According to r²SCAN, the (001) face of B11 TiAg (P4/nmm, No. 129) (top layer Ag, then Ti) has an outer atoms move out from slab middle (Ag) of -0.05 Å.

At the r²SCAN level, the (101) face of MnAu4 (I4/m, No. 87) (top layer Au, then Au and Mn) shows an outer atoms move out from slab middle (Au) of -0.14 Å.

According to r²SCAN, the (001) face of α-Hf2O(PO4)2 (top layer HfO3, then OP) has an outer atoms move out from slab middle (Hf) of -0.32 Å.

According to r²SCAN, the (100) surface of Ag (Fm-3m) (ending in Ag over Ag) has an outer atoms move out from slab middle (Ag) of -0.04 Å.

According to r2SCAN+rVV10, the (100) face of C30H28Co2N6O10 (P-1, No. 2) (top layer H (out of CH2), then HO (out of C2H3O), O, H (out of CoHO), CoO (out of CoHO), CH, H, CHNO, CN, CH, C2H2 (out of C2H3O), C, C, CHNO, CH2, CH (out of CH2) and 2 C) has an outer atoms move out from slab middle (H) of -0.41 Å.

According to r²SCAN, the (01-12) face of Fe3SnGe (R-3m, No. 166) (top layer FeGe, then 2 Fe) has an outer atoms move out from slab middle (Ge) of 0.15 Å and an outer atoms move out from slab middle (Fe) of -0.01 Å.

At the r²SCAN level, the (10-11) surface of YFeCo3B (P6/mmm) (ending in half a plane of Y over Fe) shows an outer atoms move out from slab middle (Y) of -0.05 Å.

According to r²SCAN, the (110) surface of PuRh2 (Fd-3m) (ending in half a plane of PuRh over Rh, PuRh, Rh, PuRh, Rh, PuRh and Rh) has an outer atoms move out from slab middle (Pu) of -0.28 Å and an outer atoms move out from slab middle (Rh) of -0.33 Å.

According to r2SCAN+rVV10, the (101) surface of Cs2PdH4 (P42/mnm) (ending in Cs over 2 H) has an outer atoms move out from slab middle (Cs) of -0.01 Å.

According to r²SCAN, the (110) face of tetragonal tungsten bronze Ba3Nb5O15 (top layer a half-occupied layer of Ba, then O) has an outer atoms move out from slab middle (Ba) of 0.02 Å.

According to r²SCAN, the (10-1) face of α-GdB3O6 (top layer 2 O, then B) has an outer atoms move out from slab middle (O) of -0.12 Å.

At the r²SCAN level, the (001) surface of K2Y4Cu4Se9 (C2/m) (ending in Cu over Se) shows an outer atoms move out from slab middle (Cu) of -0.74 Å.